Crystal, Symmetry, System, Functional, Computed band gap [eV]
Sn4ZnCo2, "R-3m, no. 166", "(10-11) face, film thickness 10.8 Å", hybrid DFT (HSE06), 0.00